DFT results

| Crystal | Space group | Case | Theory | Remark | Result |
|---|---|---|---|---|---|
| tetragonal HfSiO4 | I41/amd | complex formed by Al at the Si position and N at the O position (AlSi–NO) | HSE06 | Al_Si–N_O(+6) has rearranged away from the named sites; Al_Si–N_O(+6) may not be converged; Al_Si–N_O(+4) has rearranged away from the named sites | (+6/+4) charge transition level above the VBM 0.46 eV; (+6/+4) charge transition level below the CBM 6.78 eV |
| CdSc2Se4 | Fd-3m | Sm on Cd's site | HSE06 | 4f levels left out | (+1/0) charge transition level above the VBM 1.34 eV; (+1/0) charge transition level below the CBM 0.01 eV |
| triclinic Ag2VO6As | P-1 | Mo at the vanadium position (Mo_{V}) | DD-RSH-CAM | further charges may be stable | (+1/0) charge transition level above the VBM 1.76 eV; (+1/0) charge transition level below the CBM 2.47 eV |
| β-TeO2 | Pbca | Sn at the Te position (SnTe) | r2SCAN+rVV10 with HSE06 band edges | further charges may be stable | (0/-2) charge transition level above the VBM 2.31 eV; (0/-2) charge transition level below the CBM 0.99 eV |
| hexagonal AlMgLa3S7 | P63 | Si at the Al position (SiAl) | DD-RSH-CAM | - | (+1/-1) charge transition level above the VBM 3.49 eV; (+1/-1) charge transition level below the CBM 0.26 eV |
| NaDySe2 | R-3m | Zr on Dy's site | DD-RSH-CAM | further charges may be stable; 4f levels left out | (+1/0) charge transition level above the VBM 2.38 eV; (+1/0) charge transition level below the CBM 0.72 eV; (0/-1) charge transition level above the VBM 3.05 eV; (0/-1) charge transition level below the CBM 0.05 eV |
| fergusonite TaYO4 | C2/c | interstitial Y (Y_{i}) | r2SCAN with HSE06 band edges | - | (-2/-3) charge transition level above the VBM 5.37 eV; (-2/-3) charge transition level below the CBM 0.34 eV |
| hexagonal MoTe2 | P-6m2 | I at the Te position (ITe), Wyckoff site 2h, x = 1/3, y = 2/3, z = 0.08 | HSE06 | - | (+1/0) charge transition level above the VBM 0.88 eV; (+1/0) charge transition level below the CBM 0.40 eV; (0/-1) charge transition level above the VBM 1.25 eV; (0/-1) charge transition level below the CBM 0.02 eV |
| orthorhombic CaGe2O5 | - | H interstitial (H_{i}) | r2SCAN with HSE06 band edges | - | (+1/-1) charge transition level above the VBM 4.01 eV; (+1/-1) charge transition level below the CBM 0.87 eV |
| MgCd3Te4 | I-42m | Li on Cd's site, site 2b at 0 0 0.5 | r2SCAN+rVV10 with HSE06 band edges | - | (0/-1) charge transition level above the VBM 0.10 eV; (0/-1) charge transition level below the CBM 1.91 eV |
| rhombohedral AuOF | R-3 | S at the F position (SF) | r2SCAN with HSE06 band edges | - | (+1/0) charge transition level above the VBM 1.34 eV; (+1/0) charge transition level below the CBM 1.88 eV; (0/-1) charge transition level above the VBM 3.07 eV; (0/-1) charge transition level below the CBM 0.16 eV |
| wurtzite GaN | P63mc | Si on Ga's site next to interstitial N | HSE06 | - | (+2/+1) charge transition level above the VBM 1.03 eV; (+2/+1) charge transition level below the CBM 2.17 eV; (+1/0) charge transition level above the VBM 1.80 eV; (+1/0) charge transition level below the CBM 1.40 eV |